Calculated properties

* Li2BaPtCl8 (space group P-1): r2SCAN+rVV10 hole mass (at 16° from b) 2.3 m_e, hole mass (at 14° from the normal to the bc plane) 2.7 m_e, hole mass (at 17° from the normal to the ab plane) 9.3 m_e
* NaPuMoO₄(SO₄) (space group #82): r²SCAN hole mass (in the ab plane) 26 m_e
* CdSe (space group P63/m): r2SCAN+rVV10 hole mass (in the ab plane) 1.9 m_e, hole mass (along c) 0.26 m_e; vs lab value: CdSe (hexagonal, P63mc): hole mass = 0.45 m_e (in the basal plane, 298 K); CdSe (wurtzite, P63mc): hole mass = 1.1 m_e (along c, A valence band)
* MgPu₂I₆ (space group #12): r2SCAN+rVV10 hole mass (along b) 5.6 m_e, hole mass (at 3° from a) 17 m_e
* LaSCl (space group #129): r2SCAN+rVV10 hole mass (in the ab plane) 0.72 m_e, hole mass (along c) 5.5 m_e
* Tl₃IBr₂ (space group #71): r2SCAN+rVV10 hole mass (along b) 0.28 m_e, hole mass (along c) 0.53 m_e, hole mass (along a) 0.56 m_e
* TlHg₂InBr₄ (space group #1): r2SCAN+rVV10 hole mass (at 6° from the normal to the bc plane) 0.43 m_e, hole mass (at 19° from [01−1]) 1.3 m_e, hole mass (at 22° from [011]) 3.3 m_e
* Fe2I5Br (space group P1): r2SCAN+U+rVV10 hole mass (at 4° from [111]) 0.83 m_e, hole mass (at 14° from a) 5.8 m_e, hole mass (at 19° from [01−1]) 12 m_e